Simulation summary

trigonal K<sub>3</sub>AgCu<sub>2</sub>Cl<sub>8</sub> (space group P-3m1, trigonal) / hybrid DFT (HSE06) / sizes of the largest moments within atomic spheres (Cu): 0.44 μB
monoclinic C<sub>4</sub>H<sub>3</sub>N<sub>2</sub>O<sub>3</sub>PZn (space group P2<sub>1</sub>/c, monoclinic) / r²SCAN+rVV10 / distance to the next valence band: 0.00 eV
Cs2NpO4 (space group I4/mmm) / r²SCAN+rVV10 / density: 6.75 g/cm³ / energy above competing phases: -114 meV/atom / cohesive energy: 5.30 eV/atom
film of R-3m Sr<sub>2</sub>NBr(10-14) on P-3m1 ZrS<sub>2</sub>(0001) / r²SCAN+rVV10 with HSE06 band edges / valence offset (film less substrate): 0.847 eV / conduction offset (film less substrate): 2.05 eV
ilmenite CoTiO<sub>3</sub> / r²SCANh / theoretical band gap: 2.92 eV; vs measured: band gap 2.28 eV
MgO, nitrogen–lithium defect pair (N<sub>O</sub>–Li<sub>Mg</sub>) / DFT (r2SCAN) / metastable transition level above valence band (+3/+2): 0.37 eV / metastable transition level above valence band (+2/+1): 0.64 eV / metastable transition level above valence band (+1/0): -0.22 eV
film of P2<sub>1</sub>/c SrNb<sub>2</sub>O<sub>6</sub>(010) on F-43m CdTe(110) / r²SCAN+rVV10 with HSE06 band edges / valence offset (film less substrate): -2.82 eV / conduction offset (film less substrate): 0.395 eV
monoclinic RbPO<sub>3</sub> (space group P2<sub>1</sub>/c, monoclinic), hole transport / HSE06 with spin–orbit coupling (remark: The holes are so heavy that they may hop rather than move in bands, which the calculation assumes) / highest power factor over relaxation time (600 K): 5.2 ×10¹⁰ W/(m K² s) / highest power factor over relaxation time (900 K): 4.7 ×10¹⁰ W/(m K² s)
tetragonal MoPt<sub>3</sub> (space group I4/mmm, tetragonal) / RPA@PBEsol (remark: doubtful: it includes the strain energy of another functional's geometry) / formation energy: -0.31 eV per atom
monoclinic Sb<sub>2</sub>Te<sub>5</sub> (space group C2/m, monoclinic) / r²SCAN with spin–orbit coupling (remark: The undoped crystal's own electrons and holes change the coefficient by 10 μV/K or more up to 10¹⁹ per cm³ at 600 K and up to 10¹⁹ at 900 K, and the second set's often at heavier doping and lower temperature too. Those values, of which some even have their sign reversed, hang on the gap, and on giving electrons and holes the same relaxation time. r2SCAN usually makes a gap too narrow. HSE06 gives these bands a gap of 0.49 eV) / undoped conductivity over relaxation time (best conducting, 300 K): 0.0086 ×10¹⁸ per Ω m s / undoped conductivity over relaxation time (best conducting, 600 K): 0.47 ×10¹⁸ per Ω m s / undoped conductivity over relaxation time (best conducting, 900 K): 2.3 ×10¹⁸ per Ω m s / undoped conductivity over relaxation time (second, 300 K): 0.0065 ×10¹⁸ per Ω m s / undoped conductivity over relaxation time (second, 600 K): 0.31 ×10¹⁸ per Ω m s / undoped conductivity over relaxation time (second, 900 K): 1.4 ×10¹⁸ per Ω m s
I-42m Cu<sub>2</sub>CdSnTe<sub>4</sub>(001) with a Pm-3m TiIr<sub>3</sub>(100) overlayer / r²SCAN+rVV10 / shortest distance across: 2.56 Å / interface dipole: 0.27 eV
monoclinic KPuO<sub>2</sub>(NO<sub>3</sub>)<sub>3</sub> (space group C2/c, monoclinic) / r²SCAN+U / mean Bader charge (K): 0.92 e / mean Bader charge (Pu): 2.75 e / mean Bader charge (N): 0.89 e / mean Bader charge (O): -0.58 e